| formula | space group | method | remark | result |
|---|---|---|---|---|
| Rb1 Sc5 Te8 | C2/m, no. 12 | r²SCAN + spin-orbit coupling | The undoped crystal's own electrons and holes change the coefficient by 10 μV/K or more up to 10¹⁹ per cm³ at 600 K and up to 10¹⁹ at 900 K, and the second set's often at heavier doping and lower temperature too. Those values hang on the gap, and on giving electrons and holes the same relaxation time. r2SCAN usually makes a gap too narrow. HSE06 gives these bands a gap of 0.71 eV | undoped Seebeck coefficient along the third-best conducting direction at 300 K 132 μV K⁻¹; undoped Seebeck coefficient along the third-best conducting direction at 600 K 131 μV K⁻¹; undoped Seebeck coefficient along the third-best conducting direction at 900 K 156 μV K⁻¹ |
| Mg1 N2 Zr1 | I4_1/amd, no. 141 | HSE06 + spin-orbit coupling | - | undoped Seebeck coefficient at 900 K -380 μV K⁻¹ |
| Bi3 Sb1 Te6 | R-3m, no. 166 | HSE06 + spin-orbit coupling | - | intrinsic Seebeck coefficient along the a axis at 300 K 35 μV K⁻¹; intrinsic Seebeck coefficient along the a axis at 600 K 0 μV K⁻¹; intrinsic Seebeck coefficient along the a axis at 900 K -14 μV K⁻¹; undoped thermopower at 300 K with ∇T along c 296 μV K⁻¹; undoped thermopower at 600 K with ∇T along c 243 μV K⁻¹; undoped thermopower at 900 K with ∇T along c 194 μV K⁻¹ |
| Al1 Cu2 Ga1 Te4 | I-42m, no. 121 | HSE06 + spin-orbit coupling | - | intrinsic Seebeck coefficient along the a axis at 600 K -321 μV K⁻¹; intrinsic Seebeck coefficient along the a axis at 900 K -234 μV K⁻¹; undoped thermopower at 600 K with ∇T along c -194 μV K⁻¹; undoped thermopower at 900 K with ∇T along c -107 μV K⁻¹ |
| tetragonal WSi2 | I4/mmm | r²SCAN + spin-orbit coupling | The undoped crystal's own electrons and holes change the coefficient by 10 μV/K or more up to 10²⁰ per cm³ at 300 K, up to 10²¹ at 600 K and up to 10²¹ at 900 K, and the second set's often at heavier doping and lower temperature too. Those values, of which some even have their sign reversed, hang on the overlap, and on giving electrons and holes the same relaxation time. HSE06 gives these bands no gap | intrinsic Seebeck coefficient along the a axis at 300 K 4 μV K⁻¹; intrinsic Seebeck coefficient along the a axis at 600 K 9 μV K⁻¹; intrinsic Seebeck coefficient along the a axis at 900 K 15 μV K⁻¹; undoped thermopower at 300 K with ∇T along c -8 μV K⁻¹; undoped thermopower at 600 K with ∇T along c -17 μV K⁻¹; undoped thermopower at 900 K with ∇T along c -25 μV K⁻¹ |
| Nb1 O2 | P2_1/c, no. 14 | r²SCAN + spin-orbit coupling | The undoped crystal's own electrons and holes change the coefficient by 10 μV/K or more up to 10¹⁹ per cm³ at 600 K and up to 10²⁰ at 900 K, and the second set's often at heavier doping and lower temperature too. Those values, of which some even have their sign reversed, hang on the gap, and on giving electrons and holes the same relaxation time. r2SCAN usually makes a gap too narrow. HSE06 gives these bands a gap of 1.16 eV | undoped Seebeck coefficient at 300 K -432 μV K⁻¹; undoped Seebeck coefficient at 600 K -288 μV K⁻¹; undoped Seebeck coefficient at 900 K -240 μV K⁻¹ |
| Cd1 Cu2 Ge1 Se2 Te2 | C2, no. 5 | HSE06 + spin-orbit coupling | - | undoped Seebeck coefficient at 600 K -361 μV K⁻¹; undoped Seebeck coefficient at 900 K -231 μV K⁻¹ |
| Ga2 Ta3 | P4/mbm, no. 127 | HSE06 + spin-orbit coupling | - | intrinsic Seebeck coefficient along the a axis at 300 K 5 μV K⁻¹; intrinsic Seebeck coefficient along the a axis at 600 K 10 μV K⁻¹; intrinsic Seebeck coefficient along the a axis at 900 K 14 μV K⁻¹; undoped thermopower at 300 K with ∇T along c 9 μV K⁻¹; undoped thermopower at 600 K with ∇T along c 18 μV K⁻¹; undoped thermopower at 900 K with ∇T along c 26 μV K⁻¹ |
| HfZr2N4 | Cmcm | HSE06 + spin-orbit coupling | - | undoped Seebeck coefficient at 600 K -164 μV K⁻¹; undoped Seebeck coefficient at 900 K -111 μV K⁻¹ |
| SrZn2N2 | P-3m1 | HSE06 + spin-orbit coupling | - | intrinsic Seebeck coefficient along the a axis at 900 K -560 μV K⁻¹; undoped thermopower at 900 K with ∇T along c -684 μV K⁻¹ |
| Ba1 F1 Sb1 Se2 | P-1, no. 2 | HSE06 + spin-orbit coupling | - | Seebeck coefficient along the most conductive principal axis at 900 K without doping -933 μV K⁻¹; Seebeck coefficient α without doping (second most conductive axis, T = 900 K) -586 μV K⁻¹ |
| In2 S1 Sn1 | I-42d, no. 122 | HSE06 + spin-orbit coupling | - | intrinsic Seebeck coefficient along the a axis at 300 K -322 μV K⁻¹; intrinsic Seebeck coefficient along the a axis at 600 K -162 μV K⁻¹; intrinsic Seebeck coefficient along the a axis at 900 K -124 μV K⁻¹; undoped thermopower at 300 K with ∇T along c -337 μV K⁻¹; undoped thermopower at 600 K with ∇T along c -162 μV K⁻¹; undoped thermopower at 900 K with ∇T along c -121 μV K⁻¹ |